Calculated properties

| Crystal | Space group | Theory | Remark | Highest zone-center phonon frequency [cm⁻¹] |
|---|---|---|---|---|
| trigonal CaZn₂Sb₂ | P3̄m1, #164 | PBEsol | without LO-TO splitting | 185 |